At the r2SCAN level, ReGd2O5 in P4/n, #85 shows a n(O 2p) per atom summed over filled states of 4.9 and a barycentre of the filled part of the O 2p band referenced to the valence band edge E_v of -3.53 eV.

At the r2SCAN level, Ga2Mg9Ba in I4_1/amd, #141 shows a n(Ba 5p) per atom summed over filled states of 6.0, a mean energy of the filled barium 5p states measured from the Fermi level of -14.15 eV, a n(Ga 4s) per atom summed over filled states of 1.7, a mean energy of the filled gallium 4s states measured from the Fermi level of -6.44 eV, a n(Ga 4p) per atom summed over filled states of 3.8 and a mean energy of the filled gallium 4p states measured from the Fermi level of -2.53 eV.

At the r2SCAN level, TaBi3O7 in C222_1, #20 shows a n(Bi 6s) per atom summed over filled states of 1.8, a barycentre of the filled part of the Bi 6s band referenced to the valence band edge E_v of -8.33 eV, a n(Bi 6p) per atom summed over filled states of 1.3, a barycentre of the filled part of the Bi 6p band referenced to the valence band edge E_v of -3.96 eV, a n(Ta 5d) per atom summed over filled states of 2.3 and a barycentre of the filled part of the Ta 5d band referenced to the valence band edge E_v of -4.40 eV.

According to r2SCAN, GaMg2SbN4 in Pmn2_1, #31 has a n(Ga 4s) per atom summed over filled states of 0.8, a barycentre of the filled part of the Ga 4s band referenced to the valence band edge E_v of -7.75 eV, a n(Ga 4p) per atom summed over filled states of 1.0, a barycentre of the filled part of the Ga 4p band referenced to the valence band edge E_v of -3.11 eV, a n(Sb 5s) per atom summed over filled states of 1.1 and a barycentre of the filled part of the Sb 5s band referenced to the valence band edge E_v of -10.34 eV.

According to r2SCAN, AlIn2Pt2PdHf3 in Amm2, #38 has a n(In 5s) per atom summed over filled states of 1.1, a mean energy of the filled indium 5s states measured from the Fermi level of -6.72 eV, a n(In 5p) per atom summed over filled states of 2.5, a mean energy of the filled indium 5p states measured from the Fermi level of -3.39 eV, a n(Al 3p) per atom summed over filled states of 2.3 and a mean energy of the filled aluminum 3p states measured from the Fermi level of -3.66 eV.

According to r2SCAN, Pd2SrAsP in I4/mmm, #139 has a n(P 3p) per atom summed over filled states of 3.8 and a mean energy of the filled phosphorus 3p states measured from the Fermi level of -3.84 eV.

At the r2SCAN level, ZrNi2B2 in I4/mmm shows a n(Zr 4d) per atom summed over filled states of 3.0, a mean energy of the filled zirconium 4d states measured from the Fermi level of -3.24 eV, a n(Ni 3d) per atom summed over filled states of 8.7, a mean energy of the filled nickel 3d states measured from the Fermi level of -2.70 eV, a n(B 2p) per atom summed over filled states of 2.7 and a mean energy of the filled boron 2p states measured from the Fermi level of -3.93 eV.

According to r2SCAN, RuV3Zr2 in P6_3/mmc, #194 has a n(Zr 4d) per atom summed over filled states of 3.1, a mean energy of the filled zirconium 4d states measured from the Fermi level of -1.52 eV, a n(V 3d) per atom summed over filled states of 3.9, a mean energy of the filled vanadium 3d states measured from the Fermi level of -1.37 eV, a n(Ru 4d) per atom summed over filled states of 7.3 and a mean energy of the filled ruthenium 4d states measured from the Fermi level of -2.88 eV.

At the r2SCAN level, NpBiK2O6 in Fm-3m, #225 shows a n(Np 6d) per atom summed over filled states of 1.8, a barycentre of the filled part of the Np 6d band referenced to the valence band edge E_v of -3.62 eV, a n(Np 5f) per atom summed over filled states of 3.5, a barycentre of the filled part of the Np 5f band referenced to the valence band edge E_v of -2.51 eV, a n(O 2p) per atom summed over filled states of 4.7 and a barycentre of the filled part of the O 2p band referenced to the valence band edge E_v of -2.48 eV.

At the r2SCAN level, AlAs3O9 in Cc, #9 shows a n(Al 3p) per atom summed over filled states of 0.7, a barycentre of the filled part of the Al 3p band referenced to the valence band edge E_v of -4.70 eV, a n(As 4s) per atom summed over filled states of 0.5, a barycentre of the filled part of the As 4s band referenced to the valence band edge E_v of -9.21 eV, a n(As 4p) per atom summed over filled states of 1.2 and a barycentre of the filled part of the As 4p band referenced to the valence band edge E_v of -5.15 eV.

According to r²SCAN+rVV10, Bi4Se3S3 in Pmc2_1, #26 has a n(Bi 6s) per atom summed over filled states of 1.9, a barycentre of the filled part of the Bi 6s band referenced to the valence band edge E_v of -10.05 eV, a n(Bi 6p) per atom summed over filled states of 2.3, a n(Se 4p) per atom summed over filled states of 4.5, a barycentre of the filled part of the Se 4p band referenced to the valence band edge E_v of -1.99 eV and a n(S 3p) per atom summed over filled states of 4.7.

At the r²SCAN+rVV10 level, C15H13BrO3S in P2_1, #4 shows a n(C 2p) per atom summed over filled states of 2.7, a barycentre of the filled part of the C 2p band referenced to the valence band edge E_v of -5.33 eV, a n(H 1s) per atom summed over filled states of 0.7, a barycentre of the filled part of the H 1s band referenced to the valence band edge E_v of -5.99 eV, a n(O 2p) per atom summed over filled states of 4.3 and a barycentre of the filled part of the O 2p band referenced to the valence band edge E_v of -4.35 eV.

According to r2SCAN, TiCr2Se4 in C2/m, #12 has a n(Cr 3d) per atom summed over filled states of 4.8, a mean energy of the filled chromium 3d states measured from the Fermi level of -2.75 eV, a n(Ti 3d) per atom summed over filled states of 2.8, a mean energy of the filled titanium 3d states measured from the Fermi level of -2.17 eV, a n(Se 4p) per atom summed over filled states of 4.7 and a mean energy of the filled selenium 4p states measured from the Fermi level of -3.86 eV.

According to r2SCAN, cubic NiGdSb has a n(Sb 5s) per atom summed over filled states of 1.5, a barycentre of the filled part of the Sb 5s band referenced to the valence band edge E_v of -9.73 eV, a n(Sb 5p) per atom summed over filled states of 3.7 and a barycentre of the filled part of the Sb 5p band referenced to the valence band edge E_v of -3.05 eV.

According to r2SCAN, GaCuBaP2 in C2/m, #12 has a n(Ba 5p) per atom summed over filled states of 6.0, a barycentre of the filled part of the Ba 5p band referenced to the valence band edge E_v of -14.15 eV, a n(Cu 3d) per atom summed over filled states of 9.7, a barycentre of the filled part of the Cu 3d band referenced to the valence band edge E_v of -3.24 eV, a n(Ga 4s) per atom summed over filled states of 1.1 and a barycentre of the filled part of the Ga 4s band referenced to the valence band edge E_v of -8.09 eV.

According to r²SCAN+U+rVV10, Cu2KCl4 in Fddd, #70 has a n(K 3p) per atom summed over filled states of 6.0, a mean energy of the filled potassium 3p states measured from the Fermi level of -13.05 eV, a n(Cu 3d) per atom summed over filled states of 9.6, a mean energy of the filled copper 3d states measured from the Fermi level of -3.21 eV, a n(Cl 3p) per atom summed over filled states of 5.6 and a mean energy of the filled chlorine 3p states measured from the Fermi level of -3.63 eV.